ordered Sn0.5Ge0.5 in C2/m, -0.8% biaxial strain in the (001) plane by r2SCAN meta-GGA -> maximum first-shell Sn–neighbour separation r_max 2.831 Å, lattice strain perpendicular to the (001) planes 0.537 %
CaF6MnSr in P312 by r2SCAN+U -> energy above hull (E_hull) 119 meV per atom, ρ 3.51 g/cm^3